Q: What does r2SCAN+rVV10 give for P4/nmm LaOBr(001)/Pm-3m NiAl(110) (remark: this method missed its lab check)?
A: The normal component of the film's electronic dielectric tensor is 4.27.